Simulation summary

Compound & Space group & System & Functional & Lowest optical phonon at the zone centre (negative if imaginary) [cm⁻¹] \\
\hline
L12 Fe3Ga & Pm-3m & -1% biaxial strain in the (001) plane & HSE06 hybrid DFT & 179.2 \\